DFT results

Be3CdS3Se (#160)
functional: PET-OMat-S (machine-learned potential)
volume of the conventional unit cell (hexagonal axes): 421.9 Å³
number of atoms in the cell: 24
volume per atom: 17.58 Å³

Ti3C (#71)
functional: r²SCAN
volume of the unit cell: 116.8 Å³
number of formula units Z: 2

ScZr2Cu3 (#123)
functional: r²SCAN
volume of the unit cell (Z = 1): 103.3 Å³

Mo2NbCN2 (#156)
functional: PET-OMAD-S (machine-learned potential)
unit cell volume: 61.58 Å³
number of formula units Z: 1

ordered Zr0.5Ti0.5TaGe (#63)
functional: r²SCAN
unit cell volume: 429.7 Å³
number of atoms in the cell: 24

GaSBr (#31)
functional: HSE06+D3
conventional cell volume (6 atoms): 160.0 Å³
volume per atom: 26.66 Å³

Ti4ZnInC2 (#187)
functional: MACE-MPA-0 (machine-learned potential)
cell volume V: 116.7 Å³
number of atoms in the cell: 8

TbCdBiTe (#156)
functional: r²SCAN
volume of the unit cell: 136.0 Å³
number of formula units Z: 1

Mn2Ni3Si3 (Pm)
functional: r²SCAN
conventional cell volume: 287.0 Å³
number of atoms in the cell: 24

ThOsP (#109)
functional: r²SCAN
volume of the unit cell: 240.6 Å³
number of formula units Z: 4

CaCu4P2 (#166)
functional: AM05
volume of the conventional unit cell (hexagonal axes): 301.1 Å³
number of formula units Z: 3
volume per atom: 14.34 Å³

ordered AlP0.2As0.6Sb0.2 (#44)
functional: r²SCAN
conventional cell volume (20 atoms): 471.8 Å³
volume per atom: 23.59 Å³

YZr2As3 (P-3m1)
functional: r2SCAN+rVV10
unit cell volume (6 atoms): 128.3 Å³

HfS (hafnium monosulfide) (#186)
functional: r2SCAN+rVV10
unit cell volume (Z = 2): 82.22 Å³

Zr2Si (I4/mcm)
functional: r²SCAN
volume of the unit cell: 232.8 Å³
number of formula units Z: 4
volume per atom: 19.40 Å³

Cd3Zn4S5Se2 (R3m)
functional: MACE-MPA-0 (machine-learned potential)
conventional cell volume (hexagonal axes, Z = 3): 993.1 Å³